Simulation summary

When MnPd₈ (I4/mmm, tetragonal) is calculated with MACE-MPA-0 (machine-learned potential), the C44 is 79.45 GPa, the Poisson's ratio from the Hill-averaged bulk and shear moduli is 0.342, the aggregate compressional wave velocity VP is 4.376 km/s, the polycrystalline transverse sound velocity is 2.146 km/s and the Debye temperature ΘD from the average sound velocity is 288.4 K.
When Sc7AlN8 (I4/mmm) is calculated with SevenNet-l3i5+D3(BJ) (machine-learned potential), the C44 is 151.6 GPa, the Poisson's ratio from the Hill-averaged bulk and shear moduli is 0.222, the aggregate compressional wave velocity VP is 9.744 km/s, the polycrystalline transverse sound velocity is 5.824 km/s and the Debye temperature ΘD from the average sound velocity is 865.1 K.
When Hf4CN3 (P-3m1) is calculated with PET-OMat-S (machine-learned potential), the C44 is 111.1 GPa, the Poisson's ratio from the Hill-averaged bulk and shear moduli is 0.243, the aggregate compressional wave velocity VP is 5.625 km/s, the polycrystalline transverse sound velocity is 3.279 km/s and the Debye temperature ΘD from the average sound velocity is 473.5 K.
We ran PBEsol on In₃GaSb₄ (I4̄2m, tetragonal) and found that its C44 is 29.69 GPa, its Poisson's ratio from the Hill-averaged bulk and shear moduli is 0.282, its hardness (Vickers, empirical estimate) is 3.447 GPa, its aggregate compressional wave velocity VP is 3.641 km/s, its polycrystalline transverse sound velocity is 2.007 km/s and its Debye temperature ΘD from the average sound velocity is 207.6 K.
When Pb2MgSnTe4 (R-3m) is calculated with MACE-MPA-0 (machine-learned potential), the C44 is 29.44 GPa, the Poisson's ratio from the Hill-averaged bulk and shear moduli is 0.279, the aggregate compressional wave velocity VP is 3.135 km/s, the polycrystalline transverse sound velocity is 1.735 km/s and the Debye temperature ΘD from the average sound velocity is 180.1 K.
We ran PBEsol on CdSn₃S₄ (P4/mmm, tetragonal) and found that its C44 is 15.81 GPa, its Poisson's ratio from the Hill-averaged bulk and shear moduli is 0.301, its aggregate compressional wave velocity VP is 4.307 km/s, its polycrystalline transverse sound velocity is 2.298 km/s and its Debye temperature ΘD from the average sound velocity is 269.8 K.